Simulation summary

hybrid DFT (HSE06) gives CaSnC<sub>2</sub>O<sub>6</sub> (R-3) an absorption edge at α = 10 μm⁻¹ of 4.830 eV, a reflectance R at λ = 589 nm of 9.110 %, a 589 nm refractive index of 1.865, an extinction coefficient at 589 nm of 0.000, a 193 nm refractive index of 1.914 and an extinction coefficient at 193 nm of 0.913.
PBE0 gives Sb2S2Se (Immm) (remark: doubtful) an absorption edge at α = 10 μm⁻¹ of 1.301 eV, a reflectance R at λ = 589 nm of 47.55 %, a 589 nm refractive index of 4.968, an extinction coefficient at 589 nm of 1.507, a 193 nm refractive index of 0.784 and an extinction coefficient at 193 nm of 1.966.